Calculated properties

We ran r2SCAN+rVV10 on Te-S-Si glass (40 at.% S and 8 at.% Si, balance Te) (remark: a learned potential made the glass) and found that its density is 4.30 g/cm³.
When a Si0.5Ge0.5/Si0.5Ge0.375Sn0.125 heterostructure, (001) orientation, at the in-plane lattice constant of Si0.5Ge0.5 is calculated with HSE06+SOC, the hole barrier from the first layer into the second is -0.258 eV, the calculated first layer's gap is 0.968 eV and the calculated second layer's gap is 0.690 eV.
When electrons in the conduction band of monoclinic NaInCr2O8·2H2O (C2/m) is calculated with r2SCAN+SOC, the highest power factor over relaxation time (300 K) is 17 ×10¹⁰ W/(m K² s), the highest power factor over relaxation time (600 K) is 19 ×10¹⁰ W/(m K² s) and the highest power factor over relaxation time (900 K) is 18 ×10¹⁰ W/(m K² s).
When monoclinic In2Mg3Sc3 (Pm) is calculated with r²SCAN, the formation energy is -0.3 eV/atom.